Crystal  Symmetry  Method  Magnetic moment per atom [μB/atom]
rhombohedral Ca2Zr3S8  R-3m, No. 166  PBEsol  0.00
orthorhombic Cs2TlNiO4  Cmc2_1, No. 36  r2SCAN+U  0.00